Computed values

Compound & Symmetry & Theory & Remark & Calculated minimum direct band gap [eV] \\
\hline
GeS2Sc2Te2 & I-4m2 & AM05 & doubtful: the gap is so narrow that the bands may be crossed or inverted & 0.458 \\